Computed values

Within PET-OMat-S (machine-learned potential), Mn3Pt intermetallic (R-3m, #166) is found to have a unit cell volume (hexagonal axes, Z = 3) of 157.0 Å³ and a volume per atom of 13.08 Å³. Within r2SCAN, La2Pt2Zn intermetallic (C2/m, #12) is found to have a unit cell volume of 227.9 Å³, a number of atoms in the cell of 10 and a volume per atom of 22.79 Å³. MnPt3Co2 intermetallic (Pmm2, #25) was studied in PBEsol, where its unit cell volume (Z = 1) equals 79.75 Å³ and its volume per atom equals 13.29 Å³. Within r2SCAN, magnesium silicide (MgSi3) (Pbcm, #57) is found to have a unit cell volume of 1644 Å³ and a number of formula units Z of 20. In2CAt2 (P-3m1) was studied in rev-vdW-DF2, where its unit cell volume (5 atoms) equals 133.0 Å³. LaIr2 intermetallic (Fd-3m, #227) was studied in r2SCAN, where its unit cell volume equals 457.0 Å³, its number of atoms in the cell equals 24 and its volume per atom equals 19.04 Å³. AlAs3Ga3Sb (Pm, #6) was studied in PBEsol, where its unit cell volume equals 192.7 Å³ and its number of formula units Z equals 1. Within r2SCAN+rVV10, AgCuBr6 (P-1) is found to have a unit cell volume of 240.6 Å³ and a number of atoms in the cell of 8. Within PET-OMat-S (machine-learned potential), ScB2 (Cmmm) is found to have a unit cell volume of 60.37 Å³ and a number of formula units Z of 2. Ta7Cr intermetallic (I4/mmm, #139) was studied in HSE12s, where its unit cell volume (16 atoms) equals 277.2 Å³ and its volume per atom equals 17.33 Å³. Within PBEsol, ScNi2B2 (C2/c) is found to have a unit cell volume (20 atoms) of 216.4 Å³ and a volume per atom of 10.82 Å³. Within r2SCAN+rVV10, B4As4S7 (P-1) is found to have a unit cell volume of 602.1 Å³, a number of atoms in the cell of 30 and a volume per atom of 20.07 Å³. L12 Co3Pt was studied in EAM (force field), where its unit cell volume (4 atoms) equals 47.45 Å³ and its volume per atom equals 11.86 Å³. Within rigid-ion Morse (force field), O4SiSn (I-4m2, #119) is found to have a unit cell volume of 133.0 Å³ and a number of formula units Z of 2. Within MACE-MPA-0 (machine-learned potential), gallium aluminum indium antimonide (Ga3AlIn2Sb6) (Cm, #8) is found to have a unit cell volume of 615.7 Å³, a number of formula units Z of 2 and a volume per atom of 25.66 Å³. Within PBEsol, CaFeO2 (P4/mmm) is found to have a unit cell volume (4 atoms) of 45.29 Å³. Within r2SCAN, hafnium molybdenum silicide (Hf4MoSi3) (I4/mcm, #140) is found to have a unit cell volume (32 atoms) of 549.7 Å³. ilmenite NaBiO3 (R-3) was studied in PBE+D3, where its unit cell volume (hexagonal axes, Z = 6) equals 450.7 Å³. Within PBEsol, AlB2N5Sc2 (R3m, #160) is found to have a unit cell volume (hexagonal axes) of 247.2 Å³, a number of formula units Z of 3 and a volume per atom of 8.241 Å³. titanium rhodium arsenide (TiRhAs) (F-43m, #216) was studied in PBEsol, where its unit cell volume equals 198.0 Å³ and its number of atoms in the cell equals 12. CdHgSeTe3Zn2 (Cm, #8) was studied in PBEsol, where its unit cell volume equals 471.7 Å³ and its number of atoms in the cell equals 16. Within BLYP, Cs2P2Se6Sn (P2_1/c, #14) is found to have a unit cell volume (44 atoms) of 1809 Å³. half-Heusler lithium zinc arsenide was studied in PBEsol, where its unit cell volume (Z = 4) equals 203.5 Å³. Zn2PbSeS3 (Cm) was studied in r2SCAN+SOC, where its unit cell volume equals 334.3 Å³, its number of atoms in the cell equals 14 and its volume per atom equals 23.88 Å³. sodium mercury arsenide (NaHgAs) (P2_1/m, #11) was studied in r2SCAN+rVV10, where its unit cell volume (6 atoms) equals 155.3 Å³. Within PET-MAD-S 1.6 (machine-learned potential), yttrium indium nitride (Y2In5N7) (R-3m, #166) is found to have a unit cell volume (hexagonal axes) of 549.7 Å³ and a number of atoms in the cell of 42. Mg3(SO4)2(OH)2 (C2/m) was studied in HSE06, where its unit cell volume (34 atoms) equals 362.4 Å³ and its volume per atom equals 10.66 Å³. Within PBEsol, calcium magnesium mercury arsenide (Ca3MgHg4As4) (P1, #1) is found to have a unit cell volume (Z = 1) of 293.4 Å³. Within CHGNet 0.3.0 (machine-learned potential), hcp iridium (P6_3/mmc, #194) is found to have a unit cell volume of 29.14 Å³, a number of atoms in the cell of 2 and a volume per atom of 14.57 Å³. Within r2SCAN+rVV10, Sn2CGe (P-6m2) is found to have a unit cell volume (Z = 1) of 82.85 Å³. Within PET-MAD-S 1.6 (machine-learned potential), lead cadmium telluride (PbCd3Te4) (R3m, #160) is found to have a unit cell volume (hexagonal axes) of 909.8 Å³ and a number of atoms in the cell of 24. FeN (I4/mmm) was studied in PBEsol, where its unit cell volume equals 32.31 Å³, its number of formula units Z equals 2 and its volume per atom equals 8.078 Å³.